[r2SCAN meta-GGA] Mg3Bi [I4/mmm]: D(EF) = 0.36 per eV per atom
[r2SCAN+rVV10] MoOCl4 [P-1]: mh* at 10° from [1−10] = 4.3 m₀, mh* at 9° from [110] = 6.0 m₀, hole mass 12° off the ab-plane normal = 22 m₀
[r2SCAN meta-GGA] Y2Au4Zn3In [P-4m2]: D(EF) = 0.47 per eV per atom
[r2SCAN+rVV10] TiO2(001) (brookite structure)–Sb(0001) interface: interface spacing = 2.69 Å
[HSE06 hybrid DFT] In2TeO6 [P321], interstitial H: ε(+1/0) − Ev = 3.06 eV, donor ionization energy (+1/0) = 0.03 eV
[r2SCAN+rVV10] Pb0.733Cu0.267S [Fm-3m], randomly mixed alloy (remark: The cell didn't keep the structure that is given, since its atoms moved up to 1.3 Å from their sites, so its values are those of a distorted form): formation energy from the elements = -0.46 eV atom⁻¹
[r2SCAN + spin-orbit coupling] Mg2MnTi3S8 [R-3m]: spin magnetization μ₀M = 0.29 T
[HSE06 hybrid DFT] Ba2BiInS5 [Cmc21], V_Bi: ε(−1/−3) − Ev = 1.17 eV, Ec − ε(−1/−3) = 1.10 eV
[HSE06 hybrid DFT] CaZrSb2 [Cm]: volume per atom = 28.5 Å3/atom
[r2SCAN meta-GGA] Mg2Rh2Zn [P4/mbm]: number of 4d electrons per rhodium atom in filled states = 8.9, centroid of the occupied Rh 4d PDOS (EF = 0) = -1.92 eV, number of 3d electrons per zinc atom in filled states = 10, centroid of the occupied Zn 3d PDOS (EF = 0) = -6.69 eV
[r2SCAN meta-GGA] Sr2HfZrSb4 [P2/m]: computed band gap = 0.00 eV
[r2SCAN+U] Mn2Cr(PO4)3 [C2/c]: μ0M = 0.17 T